Simulation summary

formula	space group	system	theory	result
rhombohedral MoS<sub>2</sub>	-	-	r²SCAN+rVV10	specific heat capacity at 300 K 0.392 J/g·K
CeKSiS<sub>4</sub> (011) surface	P2<sub>1</sub>/m	top layer KS, then S, from the bulk band edges	r²SCAN+rVV10	surface EA 3.22 eV